formula & symmetry & theory & formation enthalpy [eV/atom] \\
\hline
B4 Ga1 P5 & Cm, #8 & DFT-PBEsol & -0.31 \\
NbOCl3·H2O & P21/m & DFT-r2SCAN & -1.62 \\
Br4 F2 K2 V1 & I4/mmm, #139 & r2SCAN+U & -1.98 \\
Cu2PtGe (copper platinum germanide) & P4/mmm, #123 & DFT-r2SCAN & -0.12 \\
NaMn2CuP2 (sodium manganese copper phosphide) & I4mm, #107 & DFT-r2SCAN & -0.46 \\
O3 S1 Si2 & C2, #5 & rev-vdW-DF2 & -2.25 \\
shandite Rh3Sn2S2 & R-3m, #166 & DFT-r2SCAN & -0.56 \\
ScGa3 intermetallic & P6_3/mmc, #194 & DFT-r2SCAN & -0.46 \\
K2BaTa2O7 & I4/mmm & DFT-r2SCAN & -2.99 \\
CaPt2Al2 intermetallic & I4/mmm, #139 & DFT-PBEsol & -0.99 \\
Br3 I3 Mo1 Rb3 & P6_3, #173 & r2SCAN+rVV10 & -1.27 \\
SrScSb & I4/mmm & r2SCAN+rVV10 & -0.99 \\